Simulation summary

## rhombohedral LiPF6 in R-3, No. 148
diffusion Monte Carlo on cohesion (with LDA's fixed nodes, against r2SCAN+rVV10) results
ΔE_coh (DMC − DFT): -0.01 eV atom⁻¹